DFT results

r2SCAN predicts that cubic Ti6PdSb (Fm-3m) has a net moment of 0.00 μB/atom. PBE predicts that KBaCuO3 (Imm2) has a net moment of 0.06 μB/atom. r2SCAN predicts that hexagonal close-packed nickel has a net moment of 0.73 μB/atom. In experiments on Ni (fcc, Fm-3m), the saturation moment per atom is 0.6 μB. PBEsol predicts that tetragonal TiIr has a net moment of 0.00 μB/atom. r2SCAN gives tetragonal Zn4BeO5 (I-4) a net moment of 0.00 μB/atom. r²SCAN+rVV10 gives hexagonal CaCuSb (P6_3/mmc) a net moment of 0.00 μB/atom. r²SCAN+rVV10 predicts that monoclinic Al3PS3 (Pc) has a net moment of 0.00 μB/atom. r²SCAN+rVV10 predicts that orthorhombic Tl2PdCl3F (Amm2) has a net moment of 0.00 μB/atom. PBE gives monoclinic La4O4SeS (P2/m) a net moment of 0.00 μB/atom. r2SCAN predicts that NaCu4S4 (P2/m) has a net moment of 0.00 μB/atom. HSE06 predicts that triclinic LiPrW2O8 (lithium praseodymium tungstate) (P-1) (remark: 4f moments left out) has a net moment of 0.00 μB/atom. r2SCAN gives orthorhombic EuGdLuO4 (Cmc2_1) a net moment of 0.00 μB/atom.